{"formula": "Cu2ZnO4", "sg": "I4_1/amd, No. 141", "xc": "r2SCAN+U", "bulk modulus [GPa]": 99}
{"formula": "delafossite PtCoO2(0001) on a rhombohedral Bi2GeTe4(0001) substrate", "xc": "r2SCAN+rVV10", "remark": "this method failed a lab check: work of separation", "work of separation [J/m²]": 2.51}
{"formula": "(0001)-oriented Sr2F5 surface", "sg": "R3m, No. 160", "xc": "DFT-r2SCAN", "surface energy [J/m2]": 0.3}
{"formula": "LaPdAu4", "sg": "P-6m2, No. 187", "xc": "DFT-r2SCAN", "remark": "metallic, and in good metals electrons carry most of the heat", "electronic thermal conductivity by Wiedemann Franz at 300 K [W/(m K)]": 21, "bulk over shear modulus": 3.86, "longitudinal sound speed [km/s]": 3.49, "transverse sound speed [km/s]": 1.53, "mean sound speed [km/s]": 1.73, "Debye temperature [K]": 188, "minimum lattice thermal conductivity [W/(m K)]": 0.49}